Calculated properties

When HfTi₄Bi (No. 12) is calculated with r²SCAN, the cell volume V is 231.7 Å³ and the number of formula units Z is 2.